Task: estimate the PBEsol result for YCo2Cu in R-3m, No. 166.
Answer: largest atomic moment 1.17 μB, magnetisation 0.41 T, size of the spin polarisation at Fermi level 32 % and lead of parallel spins over the best other order 10 meV per magnetic atom

Q: What does SevenNet-0 (machine-learned potential) give for AuAg4In in Cmmm, No. 65 (remark: without LO-TO splitting)?
A: The top optical phonon is 134 cm⁻¹.

Task: estimate the r2SCAN result for Rb2K2RhO4 in C2/m, No. 12.
Answer: mean field temperature 5.6 K and Curie Weiss temperature -4.4 K

Q: What does r2SCAN give for Mg3NiAg2In3 in P-62m, No. 189?
A: The bulk modulus is 72 GPa.